Simulation summary

When Lu<sub>2</sub>BiPO<sub>6</sub> (R3m, #160) is calculated with r²SCAN, the energy of formation is -2.63 eV per atom. We ran AM05 on SrBiPO<sub>6</sub> (P312, #149) and found that its mean electronic relative permittivity is 4.251, its long-wavelength refractive index (mean over directions) is 2.062 and its birefringence (extraordinary less ordinary index) is -0.441. When free holes in Ba<sub>2</sub>MgBi<sub>2</sub> (Cmc2<sub>1</sub>, #36) is calculated with r2SCAN+SOC (remark: The undoped crystal's own electrons and holes change the coefficient by 10 μV/K or more up to 10¹⁸ per cm³ at 600 K and up to 10¹⁹ at 900 K, and the second set's often at heavier doping and lower temperature too. Those values hang on the gap, and on giving electrons and holes the same relaxation time. r2SCAN usually makes a gap too narrow. HSE06 gives these bands a gap of 0.47 eV), the Seebeck coefficient at 900 K (doping 1e+19 per cm³) is 303 μV/K, the Seebeck coefficient at 900 K (doping 1e+20 per cm³) is 206 μV/K and the Seebeck coefficient at 900 K (doping 1e+21 per cm³) is 57 μV/K. When TlF (P-3m1, #164) is calculated with HSE06 with spin-orbit coupling where it matters, at 300 K, the density-of-states mass of the holes in HSE06 is 11.53 mₑ.